Computed values

[PET-OMAD-S (machine-learned potential)] marcasite-type ruthenium diarsenide: volume of the conventional unit cell = 99.67 Å³, number of atoms in the cell = 6
[r2SCAN+D3(BJ)] C16H12Te2 (P2_1): volume of the conventional unit cell (Z = 2) = 707.8 Å³
[RPBE] PdK2Se10 (Pbam) (remark: it relaxed far from the starting structure): volume of the conventional unit cell = 2096 Å³, number of formula units Z = 4
[optB88-vdW] antiperovskite PbSr3O: volume of the conventional unit cell = 137.5 Å³, number of atoms in the cell = 5